compound, symmetry, theory, result
trigonal TaV₃Ge₂C₂, No. 156, HISS, unit cell volume (8 atoms) 95.76 Å³
cubic Ca₂YSbO₆, No. 225, DFT-PBEsol, unit cell volume 555.8 Å³; number of formula units Z 4; volume per atom 13.90 Å³
TiO2, C2/c, DFT-PBEsol, cell volume V 785.1 Å³; number of formula units Z 16; volume per atom 16.36 Å³
Ag2MnF6, P42/mnm, DFT-PBE, unit-cell volume 278.8 Å³; number of atoms in the cell 18
cubic PaIn₃, No. 221, r2SCAN+rVV10, volume of the conventional unit cell 98.36 Å³; number of formula units Z 1
In2NP, P3m1, PET-OMAD-S (machine-learned potential), cell volume V (4 atoms) 80.71 Å³
rock-salt SrTe, Fm-3m, PBE+D3(BJ), unit cell volume (Z = 4) 288.8 Å³
Y5In, Cmmm, DFT-r2SCAN, conventional cell volume (Z = 2) 366.8 Å³
tetragonal Zr₄W, No. 87, EAM (force field), unit cell volume 212.7 Å³; number of atoms in the cell 10; volume per atom 21.27 Å³
monoclinic Y₆CrGe, No. 11, DFT-r2SCAN, volume of the conventional unit cell (Z = 2) 462.6 Å³
orthorhombic CoCu, No. 65, DFT-PBE, unit cell volume 45.99 Å³; number of atoms in the cell 4
tetragonal Al₂CTe, No. 115, DFT-PBEsol, volume of the unit cell (4 atoms) 74.54 Å³; volume per atom 18.64 Å³
MnP-type palladium monogermanide, -, optB88-vdW, unit cell volume 133.2 Å³; number of atoms in the cell 8; volume per atom 16.65 Å³
trigonal ordered InTe₀.₅Se₂.₅, No. 164, r2SCAN+rVV10, volume of the unit cell (8 atoms) 211.7 Å³
monoclinic Au₈Ag₃, No. 12, DFT-PBEsol, unit cell volume 371.4 Å³; number of atoms in the cell 22; volume per atom 16.88 Å³
hexagonal LiBeSb, No. 186, LAK, unit cell volume 104.7 Å³; number of formula units Z 2; volume per atom 17.45 Å³